the Sr-Pt-Zn compound SrPt<sub>2</sub>Zn<sub>3</sub> (space group P6/mmm, hexagonal) was studied in DFT (r2SCAN), where its Sr 4d partial density of states at the Fermi level per eV per Sr atom equals 0.36, its Pt 5d partial density of states at the Fermi level per eV per Pt atom equals 0.20 and its Zn 3d partial density of states at the Fermi level per eV per Zn atom equals 0.011.
Within DFT (r2SCAN), BaZrZn4 (space group P6/mmm) is found to have a Ba 5d partial density of states at the Fermi level per eV per Ba atom of 1.04, a Zr 4d partial density of states at the Fermi level per eV per Zr atom of 1.13 and a Zn 3d partial density of states at the Fermi level per eV per Zn atom of 0.011.
Within DFT (r2SCAN), the Ba-Ag-Al compound Ba<sub>8</sub>Ag<sub>2</sub>Al (space group Cm, monoclinic) is found to have a Ba 5d partial density of states at the Fermi level per eV per Ba atom of 0.88, an Ag 4d partial density of states at the Fermi level per eV per Ag atom of 0.022 and an Al 3p partial density of states at the Fermi level per eV per Al atom of 0.89.
Within DFT (r2SCAN), Y2Pd5Cu (space group Pbam) is found to have an Y 4d partial density of states at the Fermi level per eV per Y atom of 0.24, a Pd 4d partial density of states at the Fermi level per eV per Pd atom of 0.036 and a Cu 3d partial density of states at the Fermi level per eV per Cu atom of 0.017.
Within DFT (r2SCAN), the Y-Mg-Rh-Al compound Y<sub>16</sub>Mg<sub>3</sub>Rh<sub>4</sub>Al (space group R3m, rhombohedral) is found to have an Y 4d partial density of states at the Fermi level per eV per Y atom of 0.83, a Rh 4d partial density of states at the Fermi level per eV per Rh atom of 0.16 and an Al 3p partial density of states at the Fermi level per eV per Al atom of 0.34.
cesium magnesium manganese iodide (CsMgMn<sub>2</sub>I<sub>8</sub>) (space group R-3, rhombohedral) was studied in r2SCAN+U+rVV10, where its Mn 3d partial density of states at the Fermi level per eV per Mn atom equals 0.20 and its I 5p partial density of states at the Fermi level per eV per I atom equals 0.86.
strontium copper arsenide (SrCuAs<sub>2</sub>) (space group Cmcm, orthorhombic) was studied in DFT (r2SCAN), where its Sr 4d partial density of states at the Fermi level per eV per Sr atom equals 0.13, its Cu 3d partial density of states at the Fermi level per eV per Cu atom equals 0.14, its As 4s partial density of states at the Fermi level per eV per As atom equals 0.033 and its As 4p partial density of states at the Fermi level per eV per As atom equals 0.36.
Within DFT (r2SCAN), Ba2Pd6SnB (space group R-3m) is found to have a Ba 5d partial density of states at the Fermi level per eV per Ba atom of 0.50, a Pd 4d partial density of states at the Fermi level per eV per Pd atom of 0.32, a Sn 5s partial density of states at the Fermi level per eV per Sn atom of 0.031, a Sn 5p partial density of states at the Fermi level per eV per Sn atom of 1.08 and a B 2p partial density of states at the Fermi level per eV per B atom of 0.57.
Within r2SCAN+rVV10, La3Y5Se8 (space group R-3m) is found to have a La 5d partial density of states at the Fermi level per eV per La atom of 0.81, a La 4f partial density of states at the Fermi level per eV per La atom of 0.23, an Y 4d partial density of states at the Fermi level per eV per Y atom of 0.75 and a Se 4p partial density of states at the Fermi level per eV per Se atom of 0.072.
the Sr-Pd-Cu compound Sr<sub>3</sub>PdCu<sub>3</sub> (space group C2/m, monoclinic) was studied in DFT (r2SCAN), where its Sr 4d partial density of states at the Fermi level per eV per Sr atom equals 0.46, its Pd 4d partial density of states at the Fermi level per eV per Pd atom equals 0.15 and its Cu 3d partial density of states at the Fermi level per eV per Cu atom equals 0.059.
the Zr-Nb-Cu compound Zr<sub>2</sub>NbCu (space group P4/mmm, tetragonal) was studied in DFT (r2SCAN), where its Zr 4d partial density of states at the Fermi level per eV per Zr atom equals 1.09, its Nb 4d partial density of states at the Fermi level per eV per Nb atom equals 1.15 and its Cu 3d partial density of states at the Fermi level per eV per Cu atom equals 0.17.
Within DFT (r2SCAN), hafnium zirconium nickel arsenide (HfZrNiAs) (space group P2<sub>1</sub>/m, monoclinic) is found to have a Hf 5d partial density of states at the Fermi level per eV per Hf atom of 0.56, a Zr 4d partial density of states at the Fermi level per eV per Zr atom of 0.72, a Ni 3d partial density of states at the Fermi level per eV per Ni atom of 0.36, an As 4s partial density of states at the Fermi level per eV per As atom of 0.007 and an As 4p partial density of states at the Fermi level per eV per As atom of 0.063.
Within DFT (r2SCAN), the Pd-Au-Al compound Pd<sub>3</sub>Au<sub>3</sub>Al (space group Cmmm, orthorhombic) is found to have a Pd 4d partial density of states at the Fermi level per eV per Pd atom of 0.19, an Au 5d partial density of states at the Fermi level per eV per Au atom of 0.090 and an Al 3p partial density of states at the Fermi level per eV per Al atom of 0.33.
Within DFT (r2SCAN), AuGeS (space group Amm2, orthorhombic) is found to have an Au 5d partial density of states at the Fermi level per eV per Au atom of 0.17, a Ge 4s partial density of states at the Fermi level per eV per Ge atom of 0.18, a Ge 4p partial density of states at the Fermi level per eV per Ge atom of 0.32 and a S 3p partial density of states at the Fermi level per eV per S atom of 0.23.
Within DFT (r2SCAN), ordered Mg<sub>1.5</sub>Zn<sub>0.5</sub>Ga (space group Ibam, orthorhombic) is found to have a Zn 3d partial density of states at the Fermi level per eV per Zn atom of 0.012, a Ga 4s partial density of states at the Fermi level per eV per Ga atom of 0.041 and a Ga 4p partial density of states at the Fermi level per eV per Ga atom of 0.63.
HfAu5 (space group C2/m) was studied in DFT (r2SCAN), where its Hf 5d partial density of states at the Fermi level per eV per Hf atom equals 1.05 and its Au 5d partial density of states at the Fermi level per eV per Au atom equals 0.10.